## monoclinic RhGeS3 [P21/m, no. 11]
r2SCAN+rVV10 results
width of hyperbolic range: 0.08 eV
mean interband ε2 from 800 to 2500 nm: 9.7

## hexagonal RhFe3Sc2 [P63/mmc, no. 194]
r2SCAN results
width of hyperbolic range: 0.00 eV
mean interband ε2 from 800 to 2500 nm: 51

## monoclinic RhPtTe4 [P2/m, no. 10]
r2SCAN+rVV10 results
width of hyperbolic range: 0.00 eV
mean interband ε2 from 800 to 2500 nm: 27

## ScRhGa2 [Cmcm]
r2SCAN results
width of hyperbolic range: 0.00 eV
mean interband ε2 from 800 to 2500 nm: 28